First-principles data

Calculations on LaUTiO6 (space group P-31c) with r²SCAN+U yield a site moments (U) of 0.90 μB. With r²SCAN+rVV10, we obtain for TlPuBr4 (space group C2/m) a site moments (Pu) of 4.80 μB. With r²SCAN, we obtain for La2Np2O7 (space group Fd-3m) a site moments (Np) of 2.61 μB. With r²SCAN, we obtain for Mn3C (space group Cmcm) a site moments (C) of -0.09 μB. Calculations on TlBaVF6 (space group P3m1) with r²SCAN+U yield a site moments (V) of 1.53 μB. Calculations on Cu3Mn(SeO3)4 (space group P-1) with r²SCAN+U yield a site moments (Mn) of 4.10 μB. With r²SCAN+rVV10, we obtain for Cs2AmBr5 (space group Pnma) a site moments (Am) of 5.82 μB. Calculations on CuMnPu2O8 (space group Cmmm) with r²SCAN+U yield a site moments (Cu) of -0.73 μB, a site moments (Mn) of 2.84 μB and a site moments (Pu) of 2.83 μB. With r²SCAN, we obtain for Ni6IrCu (space group P4/mmm) a site moments (Ir) of 0.83 μB. With r²SCAN+U, we obtain for LiInUCl6 (space group P-31c) a site moments (U) of 1.89 μB. With r²SCAN+rVV10, we obtain for LaMn4Se8 (space group R-3m) a site moments (La) of 0.09 μB. Calculations on MnF5 (space group Pbcm) with r²SCAN+U+rVV10 yield a site moments (Mn) of 1.81 μB. With r²SCAN+rVV10, we obtain for Eu2TeI2 (space group R-3m) a site moments (Eu) of 6.91 μB, a site moments (Te) of -0.07 μB and a site moments (I) of -0.04 μB. Calculations on ZnGaCr4Se8 (space group F-43m) with r²SCAN yield a site moments (Ga) of 0.05 μB and a site moments (Cr) of 3.07 μB. Calculations on BiAm3Sn4O14 (space group R-3m) with r²SCAN yield a site moments (Am) of 5.39 μB. With r²SCAN+rVV10, we obtain for PaHSI (space group R3m) a site moments (Pa) of 0.74 μB. With r²SCAN+U, we obtain for Tl4CaPu3O12 (space group Im-3m) a site moments (Pu) of 1.99 μB. Calculations on CrHfTiO6 (space group P42nm) with r²SCAN+U yield a site moments (Cr) of 1.77 μB and a site moments (Ti) of 0.04 μB. Calculations on Rb2CuVCl6 (space group P-3m1) with r²SCAN+U+rVV10 yield a site moments (Cu) of -0.11 μB and a site moments (V) of 1.82 μB. With r²SCAN+rVV10, we obtain for AmOAt (space group P4/nmm) a site moments (Am) of 5.44 μB, a site moments (O) of -0.08 μB and a site moments (At) of -0.03 μB. Calculations on CsPuSiS4 (space group P-1) with r²SCAN+rVV10 yield a site moments (Pu) of 4.76 μB. Calculations on VW4Cr5 (space group P4/mmm) with r²SCAN yield a site moments (V) of -1.09 μB. With r²SCAN, we obtain for Fe8Cu (space group I4/mmm) a site moments (Cu) of 0.16 μB. With r²SCAN+U, we obtain for TlPbCeCl6 (space group P-31c) a site moments (Ce) of 0.99 μB. With r²SCAN+rVV10, we obtain for La2Y3Se4 (space group Immm) a site moments (La) of 0.12 μB. Calculations on VFeAl (space group I4mm) with r²SCAN yield a site moments (V) of -0.81 μB and a site moments (Fe) of 1.76 μB. With r²SCAN, we obtain for Ni15PtZn4 (space group P4/mmm) a site moments (Pt) of 0.36 μB. With r²SCAN, we obtain for VNi2 (space group Cmcm) a site moments (V) of 0.66 μB.